MgHg3Se4 (space group P-43m, no. 215), H interstitial
functional: DD-RSH-CAM
(+/0) defect level above the top of the valence band: 1.04 eV
(+/0) defect level below the bottom of the conduction band: 0.00 eV

BaMgAsF (space group P4/nmm, no. 129), K substituting for Ba
functional: r2SCAN with HSE06 band edges
(0/-) defect level above the top of the valence band: 0.09 eV
(0/-) defect level below the bottom of the conduction band: 2.11 eV

Zn5SeS4 (space group I-4m2, no. 119), S-site vacancy, crystallographic site 4f, (x, y, z) = (0, 0.5, 0.65)
functional: HSE06
(2+/0) defect level above the top of the valence band: 1.52 eV
(2+/0) defect level below the bottom of the conduction band: 1.53 eV
(0/-) defect level above the top of the valence band: 2.77 eV
(0/-) defect level below the bottom of the conduction band: 0.28 eV
(-/2-) defect level above the top of the valence band: 2.84 eV
(-/2-) defect level below the bottom of the conduction band: 0.21 eV

AgBiF4 (space group P4/mmm, no. 123), Zr substituting for Bi
functional: r2SCAN with HSE06 band edges
remark: further charges may be stable
(+/0) defect level above the top of the valence band: 3.80 eV
(+/0) defect level below the bottom of the conduction band: 0.01 eV

orthorhombic Al2Mo3O12, N substituting for O, crystallographic site 8d, x/a = 0.02, y/b = 0.18, z/c = 0.42
functional: HSE06
(3+/2+) defect level above the top of the valence band: 0.43 eV
(3+/2+) defect level below the bottom of the conduction band: 4.85 eV
(0/-) defect level above the top of the valence band: 2.32 eV
(0/-) defect level below the bottom of the conduction band: 2.96 eV

InAl7N8 (space group Cm, no. 8), Mg substituting for Al, on the 2a site, fractional coordinates 0.09, 0, 0.67
functional: r2SCAN with HSE06 band edges
remark: further charges may be stable
(0/-) defect level above the top of the valence band: 0.88 eV
(0/-) defect level below the bottom of the conduction band: 3.65 eV

HfZrO4 (space group Pc, no. 7), oxygen–zirconium divacancy, ordered alloy phase
functional: r²SCAN
remark: the host may rearrange around v_O–v_Zr(+2); a lower state of v_O–v_Zr(+2) may be missing; the host may rearrange around v_O–v_Zr(+1)
(2+/+) defect level above the top of the valence band: 0.45 eV

Mg6TiO8 (space group Fm-3m), Mg on Ti's site
functional: r2SCAN with HSE06 band edges
remark: further charges may be stable
(-/2-) defect level above the top of the valence band: 2.35 eV
(-/2-) defect level below the bottom of the conduction band: 3.12 eV